Computed values

r2SCAN predicts that full-Heusler Sr2AuBi has a unit-cell volume (Z = 4) of 505.8 Å³.
r2SCAN+rVV10 gives Zn(OH)2 in Aea2 a unit-cell volume (Z = 4) of 180.0 Å³.
PBE gives ordered Hf0.25Ti0.75N in C2/m a unit-cell volume (16 atoms) of 162.5 Å³ and a volume per atom of 10.15 Å³.
MACE-MPA-0 (machine-learned potential) predicts that Mn3Fe3Sn2 in P-6m2 has a unit-cell volume (Z = 1) of 115.0 Å³.